According to r2SCAN, orthorhombic Co₆Ir₅NiW₄ [Cmc2₁] (far configuration) has a shortest Ni···Ni pair distance d_min of 5.292 Å.